Simulation summary

formula; space group; system; functional; remark; result
Mg(H2PO4)2·4H2O; P-1, No. 2; conduction electrons; HSE06+SOC; -; "thermopower at 900 K for a doping level of 1e+18 cm⁻³ -548 μV/K; thermopower at 900 K for a doping level of 1e+19 cm⁻³ -352 μV/K; thermopower at 900 K for a doping level of 1e+20 cm⁻³ -168 μV/K"
tungsten dioxide; Fm-3m, No. 225; temperature: 300, mass of: O, mass: 4.0; Boltzmann equation in r²SCAN+U, with O's mass set to 4; -; "r2SCAN+U BTE mode-averaged phonon linewidth normalized by frequency at 300 K with mass substitution on one element 0.48 %; relative coherence contribution to the lattice thermal conductivity at 300 K (BTE, r2SCAN+U, mass of one element modified) 0.37 %; four-phonon scattering fraction for heat-carrying phonons at 300 K (BTE, r2SCAN+U, one element's mass changed) 2.3 %; phonon mean free path at 50% cumulative lattice thermal conductivity at 300 K (BTE, r2SCAN+U, one element's mass changed) 142.4 nm"
TlCaUBr6; P-31c; -; r²SCAN+U; -; magnetic moment per atom 0.33 μ_B/atom
Ni2Te; P63/mmc, No. 194; -; MACE-MPA-0 (machine-learned potential); -; lowest optical phonon frequency at Γ (imaginary shown as negative) 89.67 cm-1
La2InSi; Fm-3m, No. 225; -; SevenNet-0 (machine-learned potential); -; lowest optical phonon frequency at Γ (imaginary shown as negative) 66.39 cm-1
RhPt2(101); I41/amd, No. 141; slab thickness = 7.6 Å; DFT-HSE06; doubtful: it includes the strain energy of another functional's geometry; surface formation energy 2.28 J/m^2
ScZrTiIn; P4/nmm, No. 129; -; DFT-r2SCAN; -; V/N 21.2 Å³ per atom
Y6NiAs2; P-62m, No. 189; -; DFT-r2SCAN; -; "rigidity modulus 39.0 GPa; tensile modulus 98.3 GPa; transverse contraction ratio 0.26; D_calc 5.54 g/cc; bulk modulus −V(∂P/∂V) 68.2 GPa; universal anisotropy index A^U 0.17"
P2Se3S; Cm; -; r²SCAN+D3(BJ); -; average electron effective mass 0.33 m_e
double perovskite Ba2TmNbO6; -; substitutional fluorine impurity at the oxygen site; r²SCAN with HSE06 band edges; "further charges may be stable; 4f levels left out"; donor level (+/0) above E_v 3.95 eV
Ba3Ho2P4S16; Pbcn, No. 60; -; BLYP; -; heat of formation -1.19 eV/atom
KAs; P212121, No. 19; -; r²SCAN and r²SCAN+rVV10; signs depend on the cell's orientation; "electronic contribution to the electro-optic coefficient r41 2.03 pm/V; electronic contribution to the electro-optic coefficient r52 1.17 pm/V; electronic contribution to the electro-optic coefficient r63 1.15 pm/V"
TiFeCo2Ir2Al2; P-4m2; -; DFT-r2SCAN; -; bulk modulus K 211 GPa
pentaborane; I4mm, No. 107; -; HSE06+BSE; -; "electron–hole binding energy of the lowest direct excitonic state 1.863 eV; lowest bright exciton energy 5.035 eV; R(589 nm) 7.575 %; real refractive index (589 nm) 1.760"
V3C2; P21/m, No. 11; -; DFT-r2SCAN; -; "plasma energy ħω_p 3.41 eV; rms electron group velocity at E_F 2.62 ×10⁵ m/s; bulk resistivity × electron mean free path 12.2 ×10⁻¹⁶ Ω m²; minimum plasma energy ħω_p 2.91 eV; maximum plasma frequency 3.92 eV; resistivity scaling figure of merit ρλ for the best axis 9.60 ×10⁻¹⁶ Ω m²"
rhombohedral indium monoselenide; -; (0001) biaxial strain, ε_∥ = +2.4%, ε_⊥ = 0; rev-vdW-DF2; -; lowest optical phonon frequency at Γ (imaginary shown as negative) 37.38 cm-1
Sm4Mg3Co2; P2/m; -; DFT-r2SCAN; -; "Co–Co nearest-neighbor distance 2.34 Å; d_NN(Sm–Co) 2.77 Å; d_NN(Mg–Co) 3.10 Å; Mg–Mg nearest-neighbor distance 3.14 Å"
Y2MgRh4Sn3; P-4m2; -; DFT-r2SCAN; -; "interband ε_2 at 3 eV 9.6; interband ε_2 at 5 eV 6.5"
CaMg3Ga2; C2/m, No. 12; -; DFT-r2SCAN; -; "mean net atomic charge of Ca from Bader analysis 1.38 e; mean net atomic charge of Mg from Bader analysis 1.32 e; mean net atomic charge of Ga from Bader analysis -2.67 e"
MnCrGeF6; Cc; -; r²SCAN+U; -; "4p orbital population per Ge atom (occupied states) 0.9; barycentre of the filled part of the Ge 4p band referenced to the valence band edge E_v -4.93 eV; 2p orbital population per F atom (occupied states) 5.7; barycentre of the filled part of the F 2p band referenced to the valence band edge E_v -5.37 eV"
Zn(IO3)2; P21; electrons; HSE06+SOC; -; "maximum S²σ/τ at 300 K 16 ×10¹⁰ W/(m K² s); maximum S²σ/τ at 600 K 27 ×10¹⁰ W/(m K² s); maximum S²σ/τ at 900 K 33 ×10¹⁰ W/(m K² s)"
skutterudite Rh2Ge3Se3; -; hydrogen at an interstitial site, in the growth environment that most promotes this defect; r²SCAN with HSE06 band edges; -; formation energy (E_F = E_g/2) 1.05 eV
Rb4TiO4; P-1, No. 2; -; DFT-r2SCAN; -; "electron DOS mass m_de 0.56 m_e; effective density of states in the conduction band at 300 K 1e+19 cm^-3; energy separation between the two lowest conduction bands 0.93 eV; valence-band hole effective mass 7.6 m_e; effective hole mass for density of states calculations 7.1 m_e; effective DOS N_v (T = 300 K) 4.8e+20 cm^-3"
GaB3N3P; R3m, No. 160; -; PET-OMat-S (machine-learned potential); -; lowest optical phonon frequency at Γ (imaginary shown as negative) 131.5 cm-1
HfPdPtAl; F-43m; -; DFT-r2SCAN; -; calculated E_g^SOC 0.00 eV
amorphous As33Ga12Se31Te24; -; -; r²SCAN+rVV10; a learned potential made the glass; "harmonic c_V at 100 K 0.204 J/(g K); harmonic c_V at 150 K 0.240 J/(g K); harmonic c_V at 200 K 0.257 J/(g K); harmonic c_V at 250 K 0.265 J/(g K); harmonic c_V at 300 K 0.271 J/(g K); harmonic c_V at 400 K 0.276 J/(g K)"
Si0.96875Ge0.03125/Si0.40625Ge0.59375 heterojunction on a (001) Si substrate; -; -; HSE06+SOC; -; "conduction band offset of Si0.40625Ge0.59375 with respect to Si0.96875Ge0.03125 0.203 eV; valence band offset of Si0.96875Ge0.03125 with respect to Si0.40625Ge0.59375 -0.587 eV; calculated band gap E_g of Si0.96875Ge0.03125 1.097 eV; calculated band gap E_g of Si0.40625Ge0.59375 0.713 eV"
ScMnAsO; P4/nmm; +1% biaxial strain in the (001) plane; DFT-HSE06; -; magnetic moment per atom 1.18 μ_B/atom
enargite-type Cu3SbS4; -; substitutional nitrogen impurity at the sulfur site, at (0, 0.83, 0.11) on Wyckoff site 2a, growth optimized to form this defect; r²SCAN with HSE06 band edges; further charges may be stable; E_f(q = -1, E_F = E_VBM) 3.66 eV
Na3IrO4; Cmmm; 193Ir Mössbauer spectrum; DFT-r2SCAN; -; δ(Ir) relative to metallic Ir -0.04 mm/s
barium zirconate; R-3c, No. 167; substitutional nitrogen impurity at the oxygen site; r²SCAN with HSE06 band edges; further charges may be stable; "zero-phonon energy for electron capture at a centre of charge 0 2.77 eV; Franck–Condon relaxation energy on electron trapping by the 0 charge state 1.08 eV; ⟨ħω⟩ (e⁻ capture, initial q = 0) 53 meV; lower bound on the Huang–Rhys factor S for electron capture in charge state 0 20.5; classical electron capture barrier for charge state 0 0.66 eV; emission peak energy for radiative electron capture in charge state 0 1.69 eV"
K2Co(HPO3)2·2H2O; C2/m, No. 12; -; r²SCAN+U and HSE06; -; "ε_∞ 2.39; ε_ionic 4.00; real part of the refractive index 1.55; refractive index anisotropy (Δn) 0.069; R (below E_g) 0.046; electronic polarisability 16.7 Å³ per formula unit"